{"formula": "NbTe5", "sg": "Cmcm", "case": "neutral tellurium-on-niobium antisite defect, Nb-rich limit, 36-atom supercell", "xc": "rVV10", "formation energy E_f [eV]": 2.81}